Calculated properties

When corundum-type V2O3 (space group R-3c) is calculated with harmonic phonons in HSE06 (with PBEsol+U's Born charges), the HSE06 vibrational entropy S_vib at 298 K is 75.5 J/(mol K), the isochoric phonon heat capacity at 298 K (harmonic, HSE06 hybrid functional) is 92.0 J/(mol K), the high-to-low edge ratio of the lowest-lying vibrational band gap with the HSE06 hybrid functional (1 for a gapless spectrum) is 1, the highest Γ-point phonon frequency without LO-TO splitting (HSE06) is 692 cm^-1, the minimum phonon frequency ω_min from the HSE06 hybrid functional (negative if imaginary, otherwise 0) is 0 cm^-1 and the lowest zone-center optical phonon frequency (HSE06, imaginary shown as negative) is 214 cm^-1. When it is measured, the standard entropy is 98.1 J/(mol K) (karelianite) and the heat capacity is 105 J/(mol K) (298.15 K). We ran harmonic phonons in HSE06 (as a correction to r2SCAN's) on CdGeLi₂S₄ (space group Pmn2₁, No. 31) and found that its HSE06 vibrational entropy S_vib at 298 K is 218.4 J/(mol K), its isochoric phonon heat capacity at 298 K (harmonic, HSE06 hybrid functional) is 174.4 J/(mol K), its high-to-low edge ratio of the lowest-lying vibrational band gap with the HSE06 hybrid functional (1 for a gapless spectrum) is 1.04, its highest Γ-point phonon frequency without LO-TO splitting (HSE06) is 418 cm^-1, its minimum phonon frequency ω_min from the HSE06 hybrid functional (negative if imaginary, otherwise 0) is 0 cm^-1 and its lowest zone-center optical phonon frequency (HSE06, imaginary shown as negative) is 51 cm^-1. We ran harmonic phonons in HSE06 (as a correction to r2SCAN's) on O₅Pb₃Ti (space group P2₁, No. 4) and found that its HSE06 vibrational entropy S_vib at 298 K is 273.6 J/(mol K), its isochoric phonon heat capacity at 298 K (harmonic, HSE06 hybrid functional) is 187.2 J/(mol K), its high-to-low edge ratio of the lowest-lying vibrational band gap with the HSE06 hybrid functional (1 for a gapless spectrum) is 1.02, its highest Γ-point phonon frequency without LO-TO splitting (HSE06) is 784 cm^-1, its minimum phonon frequency ω_min from the HSE06 hybrid functional (negative if imaginary, otherwise 0) is 0 cm^-1 and its lowest zone-center optical phonon frequency (HSE06, imaginary shown as negative) is 28 cm^-1. When Mg₂SSe (space group P4̄m2, No. 115) is calculated with harmonic phonons in HSE06 (as a correction to r2SCAN's), the HSE06 vibrational entropy S_vib at 298 K is 114.8 J/(mol K), the isochoric phonon heat capacity at 298 K (harmonic, HSE06 hybrid functional) is 89.6 J/(mol K), the high-to-low edge ratio of the lowest-lying vibrational band gap with the HSE06 hybrid functional (1 for a gapless spectrum) is 1.15, the highest Γ-point phonon frequency without LO-TO splitting (HSE06) is 330 cm^-1, the minimum phonon frequency ω_min from the HSE06 hybrid functional (negative if imaginary, otherwise 0) is 0 cm^-1 and the lowest zone-center optical phonon frequency (HSE06, imaginary shown as negative) is 108 cm^-1. When BaMg₂O₃ (space group Immm, No. 71) is calculated with harmonic phonons in HSE06 (as a correction to r2SCAN's), the HSE06 vibrational entropy S_vib at 298 K is 122.4 J/(mol K), the isochoric phonon heat capacity at 298 K (harmonic, HSE06 hybrid functional) is 120.0 J/(mol K), the high-to-low edge ratio of the lowest-lying vibrational band gap with the HSE06 hybrid functional (1 for a gapless spectrum) is 1, the highest Γ-point phonon frequency without LO-TO splitting (HSE06) is 527 cm^-1, the minimum phonon frequency ω_min from the HSE06 hybrid functional (negative if imaginary, otherwise 0) is 0 cm^-1 and the lowest zone-center optical phonon frequency (HSE06, imaginary shown as negative) is 105 cm^-1. When B₂CaO₆Ti (space group R3̄, No. 148) is calculated with harmonic phonons in HSE06 (as a correction to r2SCAN's), the HSE06 vibrational entropy S_vib at 298 K is 142 J/(mol K), the isochoric phonon heat capacity at 298 K (harmonic, HSE06 hybrid functional) is 156 J/(mol K), the high-to-low edge ratio of the lowest-lying vibrational band gap with the HSE06 hybrid functional (1 for a gapless spectrum) is 1.18, the highest Γ-point phonon frequency without LO-TO splitting (HSE06) is 1249 cm^-1, the minimum phonon frequency ω_min from the HSE06 hybrid functional (negative if imaginary, otherwise 0) is 0 cm^-1 and the lowest zone-center optical phonon frequency (HSE06, imaginary shown as negative) is 179 cm^-1. We ran harmonic phonons in HSE06 (as a correction to r2SCAN's, with PBEsol's Born charges) on Gd₅O₁₂Y₃ (space group I2₁2₁2₁, No. 24) and found that its HSE06 vibrational entropy S_vib at 298 K is 438 J/(mol K), its isochoric phonon heat capacity at 298 K (harmonic, HSE06 hybrid functional) is 410 J/(mol K), its high-to-low edge ratio of the lowest-lying vibrational band gap with the HSE06 hybrid functional (1 for a gapless spectrum) is 1.03, its highest Γ-point phonon frequency without LO-TO splitting (HSE06) is 579 cm^-1, its minimum phonon frequency ω_min from the HSE06 hybrid functional (negative if imaginary, otherwise 0) is 0 cm^-1 and its lowest zone-center optical phonon frequency (HSE06, imaginary shown as negative) is 97 cm^-1. When Cr₆O₁₁ (space group P1̄, No. 2) is calculated with HSE06, harmonic, the HSE06 vibrational entropy S_vib at 298 K is 228 J/(mol K), the high-to-low edge ratio of the lowest-lying vibrational band gap with the HSE06 hybrid functional (1 for a gapless spectrum) is 1, the highest Γ-point phonon frequency without LO-TO splitting (HSE06) is 764 cm^-1, the minimum phonon frequency ω_min from the HSE06 hybrid functional (negative if imaginary, otherwise 0) is 0 cm^-1, the lowest zone-center optical phonon frequency (HSE06, imaginary shown as negative) is 116 cm^-1 and the HSE06 mean phonon frequency ⟨ω⟩ is 432 cm^-1.